DFT results

[MACE-MPA-0 (machine-learned potential)] BaMnP2S8 (space group P-3): unit cell volume (Z = 1) = 264.7 Å³
[HSE06+D3] GeIBr (space group P3m1): unit cell volume (Z = 1) = 93.21 Å³, volume per atom = 31.07 Å³
[LDA] cubic Sr₃BiO (space group Pm3̄m): unit cell volume = 128.7 Å³, number of formula units Z = 1
[r2SCAN] orthorhombic Ca₂Tb₃GeSi₂ (space group Cmcm): unit cell volume = 821.1 Å³, number of atoms in the cell = 32
[PBEsol] orthorhombic La₂ZnIn (space group Pmm2): unit cell volume = 106.1 Å³, number of atoms in the cell = 4
[r2SCAN] tetragonal Zr₂MoRh (space group P4/mmm): unit cell volume (4 atoms) = 72.29 Å³
[PET-OMAD-S (machine-learned potential)] tetragonal CuIn₃P₂Se₂ (space group P4̄m2): unit cell volume = 197.9 Å³, number of atoms in the cell = 8
[HSE06] rhombohedral CaCrF₆ (space group R3̄) (remark: doubtful: it relaxed to a cell whose proportions differ from the given one's by over 8%): unit cell volume (hexagonal axes, Z = 3) = 394.6 Å³